[DFT (r2SCAN)] Y4Ir2Au (R-3m, rhombohedral), 193Ir nuclear gamma resonance (NGR) spectrum: isomer shift against Ir metal (Ir) = 2.21 mm/s
[HSE06+SOC] AgCuIn2S4 (I-42m, tetragonal), holes in the valence band: Seebeck coefficient at 600 K (doping 1e+18 per cm³) = 669 μV/K, Seebeck coefficient at 600 K (doping 1e+19 per cm³) = 471 μV/K, Seebeck coefficient at 600 K (doping 1e+20 per cm³) = 280 μV/K, Seebeck coefficient at 600 K (doping 1e+21 per cm³) = 123 μV/K
[DFT (r2SCAN)] Ca5As4P4 (C2/m, monoclinic): mean on site force constant (Ca) = 74 N/m, mean on site force constant (As) = 120 N/m, mean on site force constant (P) = 175 N/m
[DFT (r2SCAN)] Ba2Sc2Sn2O (I4/mmm, tetragonal): volume = 27.8 Å³ per atom
[r2SCAN+rVV10] CeSbBr6 (C2/m, monoclinic): energy above hull = 82 meV/atom, cohesive energy = 3.35 eV/atom, density = 4.43 g/cm³, formation energy with spin-orbit coupling = -1.334 eV/atom
[hybrid DFT (HSE06)] β-Al2TiO5 (Cmcm), +2.4% uniaxial strain along [010]: calculated smallest direct gap = 4.982 eV
[r2SCAN+U] Ba3Sn2VO9 (C2/m, monoclinic): elastic constant (C46) = 4.0 GPa
[r2SCAN+rVV10] Al3CO2 (P3, trigonal): volume = 10.3 Å³ per atom
[DFT (r2SCAN)] LaScNi2Sn2 (P-3m1), +1.5% shear strain between [11-20] and [0001]: lowest optical phonon at the zone centre (negative if imaginary) = 89.14 cm⁻¹
[r2SCAN with HSE06 band edges] Ba2HfO4 (I4/mmm, tetragonal), Vac_Ba: zero phonon line (electron capture at charge -1) = 3.79 eV, relaxation energy (electron capture at charge -1) = 1.22 eV, mean phonon energy (electron capture at charge -1) = 44 meV, lower bound on the Huang Rhys factor (electron capture at charge -1) = 27.7, classical barrier to nonradiative capture (electron capture at charge -1) = 1.35 eV, emission peak if radiative (electron capture at charge -1) = 2.57 eV
[DFT (r2SCAN)] Pd2AgBi (Fm-3m, cubic): energy of formation = -0.19 eV per atom
[DFT (r2SCAN)] InAs3 (R-3m, rhombohedral): nearest neighbours (As–As) = 2.44 Å, nearest neighbours (In–As) = 2.77 Å
[r2SCAN+rVV10 shifted to the HSE06 gap] RbLiAg2Br4 (I222, orthorhombic): calculated onset above band gap = 1.25 eV, onset of direct absorption at 10 per μm = 4.34 eV, direct absorption at 589 nm = 0.00 per μm, efficiency of an ideal solar cell 0.5 μm thick by direct absorption = 0.3 %
[DFT (PBEsol)] CrPt6Au (P4/mmm, tetragonal), ferromagnetic order: energy of formation = -0.11 eV per atom
[DFT (r2SCAN)] Ti1.25Mn3.75Ge3 (P63/mcm, hexagonal), chemically disordered alloy: volume = 14.8 Å³ per atom
[DFT (r2SCAN)] Ag3Au4Sn (I4/mmm): bulk modulus = 115 GPa